Calculated properties

At the r²SCAN level, AuSn5Ge in Pm shows a cell volume V of 2092 Å³, a number of formula units Z of 10 and a volume per atom of 29.88 Å³.